Computed values

trigonal Ba3Mn2ScO9 (#164) by r2SCAN+U -> CIELAB lightness L* 54, CIELAB a* 1, b* coordinate in CIELAB colour space 7, chroma (C*ab) 7
tetragonal Hf2Ru5B2As (#127) by r2SCAN -> CIELAB lightness L* 76, CIELAB a* 0.00, b* coordinate in CIELAB colour space 0.00, chroma (C*ab) 0.00
BaSr3Al8 (R3m) by r2SCAN -> CIELAB lightness L* 81, CIELAB a* 4, b* coordinate in CIELAB colour space 1, chroma (C*ab) 4
orthorhombic La2InBi (#63) by r2SCAN+rVV10 -> CIELAB lightness L* 71, CIELAB a* 1, b* coordinate in CIELAB colour space 1, chroma (C*ab) 1
LaPd2PtP (P4/nmm) by r2SCAN -> CIELAB lightness L* 73, CIELAB a* -1, b* coordinate in CIELAB colour space -5, chroma (C*ab) 5
A-site-ordered perovskite Cu3Mn4ThO12 by r2SCAN+U -> CIELAB lightness L* 48, CIELAB a* 1, b* coordinate in CIELAB colour space -9, chroma (C*ab) 9
rhombohedral La5Y3As8 (#166) by r2SCAN+rVV10 -> CIELAB lightness L* 64, CIELAB a* 3, b* coordinate in CIELAB colour space -1, chroma (C*ab) 3
tetragonal Au5In4Sn (#87) by r2SCAN -> CIELAB lightness L* 94, CIELAB a* -1, b* coordinate in CIELAB colour space -1, chroma (C*ab) 1